Cs2KTiF6 [I4/mmm]; r²SCAN; volume of the conventional unit cell (Z = 2) 376.6 Å³
NbZr2C3 [I4/mmm, no. 139]; r²SCAN+rVV10; unit cell volume 148.1 Å³; number of atoms in the cell 12
GaAlPt2Ti2Li2 [P4mm, no. 99]; GGA-PBEsol; conventional cell volume (8 atoms) 118.0 Å³
Zr2Ni3 [Cmce]; LDA; unit cell volume (20 atoms) 288.2 Å³
orthorhombic BeSiN2 [Pna21, no. 33]; r²SCAN; unit cell volume (16 atoms) 133.3 Å³; volume per atom 8.330 Å³
MgSnO3 [R3c]; rSCAN; volume of the conventional unit cell (hexagonal axes, 30 atoms) 331.1 Å³
GaAgAu4 [Cmmm, no. 65]; r²SCAN; unit cell volume (Z = 2) 206.3 Å³; volume per atom 17.19 Å³
ZnLa4Li3SbO4Te3 [Cm, no. 8]; r²SCAN; unit cell volume (Z = 2) 692.8 Å³
La3FeBi [R3m]; HSE12s+SOC; unit cell volume (hexagonal axes) 439.0 Å³; number of atoms in the cell 15; volume per atom 29.27 Å³
RbLiAl2Se4 [P31]; HSEsol; cell volume 622.6 Å³; number of atoms in the cell 24
Ba4SbI5 [Immm, no. 71]; r²SCAN; unit-cell volume (20 atoms) 985.9 Å³; volume per atom 49.30 Å³
LiNa5Si2O7 [P1, no. 1]; r²SCAN; cell volume V (15 atoms) 185.4 Å³
Ag2Ta [Cmcm, no. 63]; optPBE-vdW; unit cell volume (Z = 4) 213.9 Å³
CaBa3N2O [P4/mmm, no. 123]; SevenNet-0 (machine-learned potential); volume of the conventional unit cell (Z = 1) 176.9 Å³
GaBiSbO6 [P-31c, no. 163]; r²SCAN; cell volume 221.0 Å³; number of atoms in the cell 18
Al3InGa4P6Sb2 [Pm]; GGA-PBEsol; volume of the conventional unit cell 365.3 Å³; number of atoms in the cell 16